First-principles data

rhombohedral CoTi3Te6 in No. 148 / DFT (r2SCAN) / Co-3d N(EF) per eV per Co atom 0.32 / Ti-3d N(EF) per eV per Ti atom 1.19 / Te-5s N(EF) per eV per Te atom 0.011 / Te-5p N(EF) per eV per Te atom 0.14
NaTaN2 in R-3m / PBE0@PBE / theoretical Eg 2.95 eV
monoclinic BaZnV2O7 in No. 14 / DFT (r2SCAN) / upper limit of the phonon spectrum 990 1/cm / maximum ωLO(Γ) 990 1/cm / phonon band centre 370 1/cm / equivalent Debye temperature for the first phonon frequency moment 709 K / maximum phonon gap 176 1/cm / zero-point vibrational energy 68.7 meV atom⁻¹
SrRh2As2 in I4/mmm / DFT (r2SCAN) / color coordinate L* 71 / colour parameter a* 0.00 / b* (CIELAB color) 4 / C* value in CIELAB color space 4
NbP3O9 in Cc / DFT (r2SCAN) / elastic modulus c44 30.3 GPa / elastic modulus c55 32.7 GPa / elastic modulus c66 33.1 GPa / elastic modulus c15 -13.3 GPa / elastic modulus c25 -1.8 GPa / elastic modulus c35 9.4 GPa
HfPtGa in P63/mmc / MACE-MPA-0 (machine-learned potential) / lowest zone-centre optic mode frequency (negative when imaginary) -61.05 1/cm
Pd4Au3Ga2 in C2/m / DFT (r2SCAN) / nearest-neighbour Pd–Ga distance 2.53 Å / NN Au–Au separation 2.71 Å / nearest-neighbour Pd–Au distance 2.71 Å
hexagonal MoCrIr6 in No. 187 / DFT (r2SCAN) / main component Vzz of the EFG tensor at Mo -2.41 ×10²¹ V/m² / EFG asymmetry parameter η at the Mo site 0.00 / size of the Mo NMR quadrupolar coupling CQ 1.28 MHz / frequency of the uppermost Mo NQR line 0.384 MHz / main component Vzz of the EFG tensor at Cr -0.37 ×10²¹ V/m² / EFG asymmetry parameter η at the Cr site 0.00
tetragonal La2Cu2O2TeS in No. 99, F(Te) / r²SCAN with HSE06 band edges / ZPL energy for electron capture by the +1 charge state 1.46 eV / E_rel (e⁻ capture at q = +1) 1.00 eV / mean phonon energy Eph for capture of an electron by the +1 charge state 10 meV / lower bound on the electron–phonon coupling strength (Huang–Rhys S) for electron capture at defect charge +1 100.7 / classical ΔEb for nonradiative electron capture at charge +1 0.05 eV
monoclinic FeGa2Cl8 in No. 15 / r²SCAN+U+rVV10 shifted to the HSE06 gap / refractive index along a* (λ = 589 nm) 1.79 / b-axis refractive index at 589 nm 1.82 / refractive index n in the crystallographic c direction at λ = 589 nm 1.83
ZnV2O6(001) [C2/m]/CrSBr(001) [Pmmn] stack / r²SCAN+rVV10 with HSE06 band edges / valence band discontinuity ΔEv (positive if higher in the film) -0.64 eV / conduction band discontinuity ΔEc (positive if higher in the film) 1.21 eV
tetragonal CaTaNO2 in No. 140 / DFT (r2SCAN) / electron band mass 0.36 m₀
GaAs(110) [F-43m]/GdInO3(11-20) [P63cm] junction / r²SCAN+rVV10 / work per unit area to separate the interface into two free surfaces 0.98 J m-2 / shortest interfacial contact distance 1.90 Å / potential step due to the interface dipole 0.85 eV
monoclinic Hf2TiTe6 in No. 12 / r²SCAN+rVV10 / lowest zone-centre optic mode frequency (negative when imaginary) 44.35 1/cm
trigonal Rb3Ag2NiCl8 in No. 164 / r²SCAN+U+rVV10 / mean atomic volume 27.6 Å³ per atom
orthorhombic LiO2 in No. 61 / hybrid DFT (HSE06) / theoretical smallest valence-to-conduction band separation at the same k-point 2.27 eV